First-principles data

Formula & Space group & Functional & Remark & Result \\
\hline
Al$_2$InGaS$_6$ & P$\bar{6}$m2, no. 187 & r2SCAN & - & unit-cell volume 205.4 Å³; number of formula units Z 1 \\
MgGaAl & I41/amd & r2SCAN & - & unit-cell volume 427.9 Å³; number of formula units Z 8 \\
CsHAs$_2$O$_6$ & I$\bar{4}$, No. 82 & r2SCAN & - & unit-cell volume 889.2 Å³; number of formula units Z 4 \\
zinc-blende HgS & - & LDA & - & unit-cell volume (8 atoms) 198.8 Å³ \\
GeSiO4 & Cmmm & r2SCAN & - & unit-cell volume 102.3 Å³; number of formula units Z 2 \\
W$_3$NbS$_4$Se$_4$ & P3m1, No. 156 & GFN1-xTB (tight binding) & - & unit-cell volume (12 atoms) 212.1 Å³ \\
BiMnS$_3$ & C2/m, No. 12 & LDA & - & unit-cell volume (20 atoms) 408.4 Å³ \\
Mg2Pt4AlGa3 & C2/c & PBEsol & - & unit-cell volume (40 atoms) 662.1 Å³ \\
black As & - & PBE+D3(BJ) & - & unit-cell volume (8 atoms) 173.9 Å³ \\
AgAsSe & P21 & r2SCAN & - & unit-cell volume 143.5 Å³; number of atoms in the cell 6 \\
GaInMg$_2$Ba & Fmm2, No. 42 & HSE06 & - & unit-cell volume (Z = 4) 561.1 Å³ \\
Sr2CaSnS4 & P2/m & r2SCAN+rVV10 & - & unit-cell volume 204.6 Å³; number of formula units Z 1 \\
ScBa$_6$LiTe$_4$S$_6$ & P$\bar{3}$, No. 147 & r2SCAN+rVV10 & - & unit-cell volume (Z = 1) 541.6 Å³ \\
HgCdBeSe$_3$ & P3m1, No. 156 & HSE06 & - & unit-cell volume 150.2 Å³; number of formula units Z 1 \\
Ca$_6$N$_3$IBr$_2$ & P$\bar{3}$m1, No. 164 & r2SCAN & - & unit-cell volume (12 atoms) 253.8 Å³ \\
Pb$_8$Li$_6$NaCl$_{24}$ & P$\bar{1}$, No. 2 & HSEsol & - & unit-cell volume (78 atoms) 2019 Å³; volume per atom 25.89 Å³ \\
Ta$_2$BiLuO$_8$ & P2, No. 3 & r2SCAN & - & unit-cell volume 152.2 Å³; number of formula units Z 1; volume per atom 12.68 Å³ \\
CuAu-I-type NiMn & - & PBEsol & - & unit-cell volume 23.63 Å³; number of atoms in the cell 2 \\
Cu$_3$SbSe$_4$ & Pmn2$_1$, No. 31 & r2SCANh & - & unit-cell volume (16 atoms) 360.6 Å³ \\
BiPb$_4$Au$_4$Sb$_3$ & P$\bar{4}$3m, No. 215 & r2SCAN & - & unit-cell volume 332.8 Å³; number of atoms in the cell 12 \\
C$_6$H$_3$F$_3$ & C2/c, No. 15 & r2SCAN+D3(BJ) & - & unit-cell volume (48 atoms) 499.6 Å³ \\
N2S3O2 & C2/c & r2SCAN+D4 & - & unit-cell volume 479.4 Å³; number of atoms in the cell 28 \\
Zn$_5$Cd$_2$S$_6$Se & R3m, No. 160 & Stillinger-Weber (force field) & - & unit-cell volume (hexagonal axes) 903.0 Å³; number of formula units Z 3; volume per atom 21.50 Å³ \\
Co2Mg3 & P-3m1 & rMS-RPBEl & doubtful & unit-cell volume (Z = 1) 91.48 Å³ \\